Computed values

Ti2TcGa (space group F-43m) by r²SCAN => formation energy per atom -0.38 eV atom⁻¹
LiCrSn<sub>2</sub>Se<sub>6</sub> (space group No. 162) by r2SCAN+rVV10 => formation energy per atom -0.70 eV atom⁻¹